Simulation summary

Br9Cs3Ge2 (space group P3m1, no. 156) / r²SCAN+rVV10 / mean atomic volume: 33 Å³/atom
CdS3Zn2 (space group Cc, no. 9), S interstitial, in the growth limit that most favours this defect / r²SCAN with HSE06 band edges / defect formation energy at the valence band maximum (q = +2): 1.52 eV / defect formation energy at the valence band maximum (q = +1): 1.38 eV / defect formation energy at the valence band maximum (q = 0): 2.01 eV / defect formation energy at the valence band maximum (q = -1): 5.11 eV / defect formation energy at the valence band maximum (q = -2): 7.84 eV
Cl2I2In2Sn (space group Immm, no. 71) / r²SCAN+rVV10 / E above hull: 71 meV atom⁻¹ / cohesive energy: 2.80 eV atom⁻¹ / density ρ: 4.72 g/cm3 / energy of formation including the spin-orbit interaction: -0.746 eV atom⁻¹
AsHfNiZr (space group P21/m, no. 11) / DFT-r2SCAN / shear modulus: 89.4 GPa / modulus of elasticity: 225 GPa / negative ratio of transverse to axial strain: 0.26 / density ρ: 9.65 g/cm3 / bulk modulus: 156 GPa / universal anisotropic index: 0.30
RbNiScF6 (space group Imma) / r²SCAN+U / effective mass of electrons: 3.50 m0
B2Ca2FeO6 (space group P-1, no. 2) / DFT-HSE06 / magnitude of the largest Fe magnetic moment within atomic spheres: 3.45 μB
CaO8P2W (space group C2/m, no. 12) / r²SCAN+U shifted to the HSE06 gap / computed absorption onset energy minus bandgap: 1.65 eV / photon energy hν at the 10 per micron onset of direct absorption: 4.15 eV / absorption coefficient at 589 nm from direct transitions: 0.062 per μm / limiting efficiency of a 0.5-micrometre-thick solar cell based on the direct absorption spectrum: 1.5 %
Ag2F6Hf (space group P-62m, no. 189), holes / HSE06 with spin–orbit coupling (remark: The holes are so heavy that they may hop rather than move in bands, which the calculation assumes) / Seebeck coefficient (1e+18 cm⁻³ doping, 900 K): 926 μV K⁻¹ / Seebeck coefficient (1e+19 cm⁻³ doping, 900 K): 727 μV K⁻¹ / Seebeck coefficient (1e+20 cm⁻³ doping, 900 K): 529 μV K⁻¹ / Seebeck coefficient (1e+21 cm⁻³ doping, 900 K): 333 μV K⁻¹
Cl4MnNa(10-1) (space group C2/c, no. 15) / r²SCAN+rVV10 / surface ionization potential (IP): 7.8 eV
PRh4Si3 (space group Pm, no. 6) / DFT-r2SCAN / L*: 74 / a* coordinate in CIELAB color space: -1 / b* (CIELAB color): -1 / CIELAB chroma C*: 2
rubidium calcium chloride(101) (space group P4/mbm, no. 127), 8.7 Å thin film / DFT-PBEsol / surface ionization potential (IP): 7.1 eV
strontium trisulfide (space group Aea2, no. 41), Cl at the S position, 8b site (0.14, 0.17, 0.64), under growth conditions most favorable to the defect / r²SCAN+rVV10 with HSE06 band edges (remark: further charges may be stable) / formation energy for EF in the middle of the band gap: 0.02 eV
Cr3Ge (space group Pm-3n), W substituting for Cr, 1 in 24 / GAM (remark: doubtful: it includes the strain energy of another functional's geometry) / ΔE_sub: 0.5 eV
In7La3Ni2 (space group Cmmm, no. 65) / DFT-r2SCAN / shear modulus: 31.0 GPa / modulus of elasticity: 80.7 GPa / negative ratio of transverse to axial strain: 0.30 / density ρ: 7.43 g/cm3 / bulk modulus: 68.3 GPa / universal anisotropic index: 0.45
cadmium hydroxyfluoride (space group Pmn21, no. 31) / HSE06+D3 / computed band-gap energy: 3.8 eV
BaNi2Sn2O7 (space group I4/mmm) / PBEsol+DMFT (remark: not the ground state) / long-time d-shell moment in the paramagnet (maximum over sites): 1.889 μB / largest equal-time local magnetic moment of any d shell: 1.918 μB